DFT results

HSE06 predicts that the (110) surface of Y3TaO7 [Cmcm] (ending in half a plane of O over 3 O, from the bulk band edges) has a VBM depth below vacuum of 7.71 eV. r²SCAN+rVV10 predicts that rhombohedral YbRbS2 [R-3m, no. 166] has an ε2^inter(3 eV) of 1.7 and an ε2^inter(5 eV) of 3.6. r2SCAN predicts that orthorhombic SnNb [Cmcm, no. 63] has an ε2^inter(0.5 eV) of 51, an ε2^inter(0.75 eV) of 35, an ε2^inter(1 eV) of 33, an ε2^inter(1.25 eV) of 27, an ε2^inter(1.5 eV) of 26 and an ε2^inter(2 eV) of 23. r2SCAN gives TiNi5Pt6 [Cmmm] a magnetization M of 0.42 μ_B/atom. r2SCAN gives orthorhombic Hf4CaN6 [Cmcm, no. 63] an energy above the ground-state hull of 0.0 meV/atom, an energy of cohesion of 6.98 eV atom⁻¹, a ρ of 10 g/cm3 and a SOC-corrected formation energy of -1.863 eV atom⁻¹. r²SCAN and r²SCAN+rVV10 predicts that orthorhombic platinum diselenide [Pbca, no. 61] (remark: has imaginary modes) has an electronic dielectric constant of 11.3, a n of 3.36, a birefringence of 1.057, a sub-bandgap reflectance of 0.293, a clamped-ion polarisability of 12.7 Å³ per formula unit and a highest infrared-active longitudinal optical mode frequency of 246 1/cm. r²SCAN + spin-orbit coupling predicts that holes in ErOF [R-3m] has a peak thermoelectric power factor per relaxation time at 300 K of 18 ×10¹⁰ W/(m K² s), a peak thermoelectric power factor per relaxation time at 600 K of 31 ×10¹⁰ W/(m K² s) and a peak thermoelectric power factor per relaxation time at 900 K of 35 ×10¹⁰ W/(m K² s). r2SCAN predicts that Mg2IrAg [Fm-3m] has an ε2^inter(0.5 eV) of 84, an ε2^inter(0.75 eV) of 38, an ε2^inter(1 eV) of 28, an ε2^inter(1.25 eV) of 26, an ε2^inter(1.5 eV) of 17 and an ε2^inter(2 eV) of 13.